Calculated properties

1. HgSb₂Se₂Cl₂ in C2/m, +0.8% (001) biaxial strain: DFT (PBEsol) lowest Γ-point phonon frequency excluding acoustic modes (imaginary reported as negative) 20.03 1/cm